magnesium orthogermanate (Mg2GeO4) (space group No. 74), at 16 gigapascals; r2SCAN meta-GGA; longest distance from O to its first shell of neighbours 1.999 Å; change in volume -8.010 %
silica (SiO2) (space group No. 5), +1.5% [100] uniaxial strain; r2SCAN meta-GGA; longest distance from O to its first shell of neighbours 1.635 Å; mean transverse strain -0.526 %